Calculated properties

compound  space group  observed  theory  result
Ti2VAl  Cmcm, orthorhombic  -  DFT (r2SCAN)  reflectance (450 nm) 55 %; reflectance (550 nm) 53 %; reflectance (633 nm) 55 %; reflectance (650 nm) 55 %
TiTaAlC  P-3m1, trigonal  -  DFT (r2SCAN)  states at the Fermi level per eV per atom of its element (Ti 3d) 0.37; states at the Fermi level per eV per atom of its element (Ta 5d) 0.44; states at the Fermi level per eV per atom of its element (Al 3p) 0.079; states at the Fermi level per eV per atom of its element (C 2p) 0.036
Cs3NaW2O8  P-3m1  -  DFT (PBEsol)  elastic constant C33 70.04 GPa; elastic constant C44 8.29 GPa; highest zone-centre vibration of the computed cell 924.4 cm⁻¹; Poisson's ratio (Hill average) 0.301; longitudinal speed of sound in a polycrystal 2.769 km/s; transverse speed of sound in a polycrystal 1.476 km/s
Ta2B (101) (I4/mcm) on B (10-11) (R-3m)  -  -  r²SCAN+rVV10  shortest distance across 1.74 Å; interface dipole -0.911 eV
Cu2Sb3  R-3c, rhombohedral  -  HISS  computed band gap 0.00 eV
NpAl2  P6/mmm  NpAl2 (Fd-3m): saturation moment per atom = 0.533 μB (0 K)  HSE12s  net moment 1.54 μB/atom
Sn8Si7C  P1, triclinic  -  rSCAN  density of states within about 0.4 eV of the Fermi level 0.121 states/eV per atom
Mo5Ni2  C2/m, monoclinic  -  HISS  computed band gap 0.00 eV